DFT results

compound  symmetry  theory  remark  result  measured
monoclinic BaLaMnF7  P2_1/c  DFT-HSE06  the magnetic order is undecided  maximum magnetic moment on an individual atom 4.25 μB; magnetization 0.39 T; E(lowest non-FM order) − E(FM) 0.0 meV per magnetic atom  -
cubic FeBe4Al  F-43m  DFT-r2SCAN  -  maximum magnetic moment on an individual atom 1.81 μB; magnetization 0.00 T; magnitude of the spin polarisation of the Fermi-level density of states 0.00 %; E(lowest non-FM order) − E(FM) -120.9 meV per magnetic atom  -
tetragonal Fe4Rh3Pd  P4/nmm  DFT-r2SCAN  -  maximum magnetic moment on an individual atom 3.44 μB; magnetization 1.79 T; magnitude of the spin polarisation of the Fermi-level density of states 74 %; E(lowest non-FM order) − E(FM) 6 meV per magnetic atom  -
tetragonal MnPd2  P4/mmm  DFT-r2SCAN  -  maximum magnetic moment on an individual atom 4.06 μB; magnetization 0.00 T; magnitude of the spin polarisation of the Fermi-level density of states 0.00 %; E(lowest non-FM order) − E(FM) -192 meV per magnetic atom  MnPd2 (orthorhombic, Pnma): ordered moment = 4 μB (powder, for Mn, sample with 32 at% Mn, neutron diffraction)
orthorhombic CuMnSbO4F2  Pna2_1  r2SCAN+U  -  maximum magnetic moment on an individual atom 3.42 μB; magnetization 0.00 T; E(lowest non-FM order) − E(FM) -1 meV per magnetic atom  -
triclinic In8Ga6AlMoF32  P-1  DFT-r2SCAN  the magnetic order is undecided  maximum magnetic moment on an individual atom 1.69 μB; magnetization 0.05 T; E(lowest non-FM order) − E(FM) 0.0 meV per magnetic atom  -
Cu2Al2O5  P2/c  DFT-r2SCAN  -  maximum magnetic moment on an individual atom 0.60 μB; magnetization 0.00 T; E(lowest non-FM order) − E(FM) -43 meV per magnetic atom  -
monoclinic Bi6Fe2Ti3O18  Cm  r2SCAN+U  -  maximum magnetic moment on an individual atom 3.87 μB; magnetization 0.00 T; E(lowest non-FM order) − E(FM) -215 meV per magnetic atom  -